Q: What does vdW-DF3-opt1 give for selenium replacing iridium (Se_Ir) in IrO2 [Pa-3] (6.25% Se)?
A: The DOS near E_F (about ±0.4 eV) is 0.575 states/eV per atom.

Task: estimate the GGA-PBEsol result for Sr3NiSb2O9 [P-3m1].
Answer: DOS near E_F (about ±0.4 eV) 0.282 states/eV per atom, spin polarization ratio near the Fermi energy -53.59 % and highest spin magnetic moment among all atomic sites 1.542 μ_B

Task: estimate the GGA-PBEsol result for Fe2Si [P-3m1] (spins ferromagnetic).
Answer: DOS near E_F (about ±0.4 eV) 0.685 states/eV per atom, spin polarization ratio near the Fermi energy 21.28 % and highest spin magnetic moment among all atomic sites 2.520 μ_B

Task: estimate the HSE12s result for a neutral vacant gold site (Vac_Au) in ordered Mg1.5Zn0.5Au [P4/mmm] (24-atom cell).
Answer: DOS near E_F (about ±0.4 eV) 0.256 states/eV per atom

Task: estimate the HSEsol result for ScCo2NiC [P4/mmm].
Answer: DOS near E_F (about ±0.4 eV) 0.300 states/eV per atom

Task: estimate the GGA-PBEsol result for Fe2PtPd4Ni5 [Pm] (+1.5% biaxial strain in the (001) plane).
Answer: DOS near E_F (about ±0.4 eV) 1.068 states/eV per atom, spin polarization ratio near the Fermi energy -49.84 %, highest spin magnetic moment among all atomic sites 3.053 μ_B, strain energy per atom 5.577 meV atom⁻¹ and direction-averaged in-plane stress σ_ip (positive for tension) 4.741 GPa

Task: estimate the GGA-PBEsol result for iridium replacing cobalt (Ir_Co) in WCo [P63/mmc] (1 in 18).
Answer: DOS near E_F (about ±0.4 eV) 0.908 states/eV per atom

In the lab, CuCr2Te4 (spinel, Fd-3m) shows an ordered moment of 1.982 μB (for Cr, 298 K, B site).
Q: What does GGA-PBEsol give for CuCr2Te4 [I41/amd]?
A: The DOS near E_F (about ±0.4 eV) is 0.296 states/eV per atom, the spin polarization ratio near the Fermi energy is 41.18 % and the highest spin magnetic moment among all atomic sites is 2.892 μ_B.

Task: estimate the r2SCAN meta-GGA result for In6HgTe4 [P-1].
Answer: DOS near E_F (about ±0.4 eV) 0.324 states/eV per atom

Q: What does r2SCAN meta-GGA give for Y6In2GaP3 [C2/m]?
A: The DOS near E_F (about ±0.4 eV) is 0.439 states/eV per atom, the modulus of rigidity (Hill average) is 37.63 GPa, the Hill Young's modulus E_H is 94.76 GPa, the frequency of the highest optical mode at Γ in the computed cell is 308.6 1/cm, the energy of mixing ΔE_mix (reference states: Y2InP and Y2GaP, both in space group R-3m) is 11.17 meV atom⁻¹ and the polycrystalline Poisson's ratio ν (Hill average) is 0.259.

Q: What does r2SCAN meta-GGA give for ordered Ba0.25Sr0.75Mg [Im-3m]?
A: The DOS near E_F (about ±0.4 eV) is 0.877 states/eV per atom, the modulus of rigidity (Hill average) is 11.68 GPa, the Hill Young's modulus E_H is 29.22 GPa, the frequency of the highest optical mode at Γ in the computed cell is 172.8 1/cm, the energy of mixing ΔE_mix (reference states: BaMg and SrMg, both in space group Pmma) is 8.118 meV atom⁻¹ and the polycrystalline Poisson's ratio ν (Hill average) is 0.250.

Q: What does HISS give for cadmium replacing tin (Cd_Sn) in Cu5Sn [F-43m] (1 in 4)?
A: The DOS near E_F (about ±0.4 eV) is 0.287 states/eV per atom.

Q: What does r2SCAN meta-GGA give for HfTaGe [Pnma]?
A: The DOS near E_F (about ±0.4 eV) is 0.444 states/eV per atom.

Task: estimate the vdW-DF2 result for a neutral interstitial boron atom (B_i) in ordered W0.75Mo0.25N [Pmn21] (32-atom cell).
Answer: DOS near E_F (about ±0.4 eV) 0.421 states/eV per atom

Q: What does r2SCAN+D3(BJ) give for Sc substituting for Mo in TaWMo2Se8 [Imm2] (1 in 4) (remark: doubtful: the cells may differ in a second way, such as a distortion that only some of them made, so their differences needn't come from the stated change)?
A: The DOS near E_F (about ±0.4 eV) is 0.466 states/eV per atom.

Task: estimate the r2SCAN+SOC result for sodium replacing niobium (Na_Nb) (site 2 of 2) in monoclinic NbTe2 [C2/m] (1 in 9).
Answer: DOS near E_F (about ±0.4 eV) 0.470 states/eV per atom

Q: What does GGA-PBEsol give for YNb2Fe2 [I4/mmm]?
A: The DOS near E_F (about ±0.4 eV) is 0.761 states/eV per atom.

When Mn3GaN (cubic, Pm-3m) is measured, the ordered moment is 2.34 μB (for Mn, 4.2 K).
Q: What does HSE12s give for Mn3GaN [P4/mmm] (remark: not the ground state)?
A: The DOS near E_F (about ±0.4 eV) is 0.314 states/eV per atom and the highest spin magnetic moment among all atomic sites is 4.182 μ_B.

Task: estimate the DFT-LDA result for FeN2 [Pnnm].
Answer: DOS near E_F (about ±0.4 eV) 0.874 states/eV per atom

Q: What does AM05 give for Y2Mn3FeAl4C2 [Fmmm]?
A: The DOS near E_F (about ±0.4 eV) is 0.637 states/eV per atom, the spin polarization ratio near the Fermi energy is -10.57 % and the highest spin magnetic moment among all atomic sites is 1.125 μ_B.

Q: What does GGA-PBEsol give for In3Al5N7P [P3m1]?
A: The DOS near E_F (about ±0.4 eV) is 0.144 states/eV per atom.

Task: estimate the DFT-LDA result for selenium replacing arsenic (Se_As) in Al4N2PAs [P3m1] (1 in 4).
Answer: DOS near E_F (about ±0.4 eV) 0.132 states/eV per atom

Task: estimate the GGA-PBEsol result for CrGe2 [Pnma].
Answer: DOS near E_F (about ±0.4 eV) 0.326 states/eV per atom, modulus of rigidity (Hill average) 114.9 GPa, Hill Young's modulus E_H 278.1 GPa, polycrystalline Poisson's ratio ν (Hill average) 0.210, longitudinal wave velocity of the polycrystalline aggregate 6.329 km s⁻¹ and polycrystalline transverse sound velocity 3.835 km s⁻¹

Task: estimate the HISS result for tin replacing germanium (Sn_Ge) in Ti4GeN3 [P63/mmc] (25% Sn).
Answer: DOS near E_F (about ±0.4 eV) 0.355 states/eV per atom